Computed values

* Cr₅Fe₃ in No. 65: r²SCAN max. atomic-sphere spin moment m_s 2.81 μ_B
* ZnGaAlSe4 in I-4: r²SCAN average electron effective mass 0.20 m₀
* Ti₃Ru₂Al in No. 123: r²SCAN single-crystal elastic constant C33 210.5 GPa, single-crystal elastic constant C44 102.9 GPa, ν (Hill average) 0.297, polycrystalline longitudinal sound velocity 6.515 km/s, transverse acoustic velocity v_T in polycrystalline form 3.502 km/s, Debye temperature (elastic) 473.2 K
* PtPS in No. 60: r²SCAN+rVV10 (remark: elastically unstable) elastic modulus c44 97.3 GPa, elastic modulus c55 -0.9 GPa, elastic modulus c66 3.8 GPa